rev-vdW-DF2 run on SbVS4 (P2/m, monoclinic) finished: unit cell volume (6 atoms) = 126.7 Å³
HSE06 run on TlTiTaO5 (Pnma, orthorhombic) finished: unit cell volume = 468.8 Å³, number of formula units Z = 4
r2SCAN+rVV10 run on WNi3P5 (Pm, monoclinic) finished: unit cell volume (72 atoms) = 949.7 Å³
r2SCAN+rVV10 run on Pb4OS3 (Pm-3m, cubic) finished: unit cell volume = 195.0 Å³, number of atoms in the cell = 8
r²SCAN run on TiMoNiAl5 (P2, monoclinic) finished: unit cell volume (8 atoms) = 116.3 Å³
r²SCAN run on Tm2Ni4InGa (Pmm2, orthorhombic) finished: unit cell volume = 130.2 Å³, number of formula units Z = 1, volume per atom = 16.28 Å³
GFN1-xTB (tight binding) run on TaNbW2Se8 (Pmm2, orthorhombic) finished: unit cell volume = 221.4 Å³, number of formula units Z = 1, volume per atom = 18.45 Å³
r²SCAN run on CuMg2TaO5 (P1, triclinic) finished: unit cell volume (Z = 3) = 305.9 Å³